formula  symmetry  method  longest Ge–neighbour distance in the first coordination sphere [Å]
GeSi₅  Imm2, #44  DFT (r2SCAN)  2.403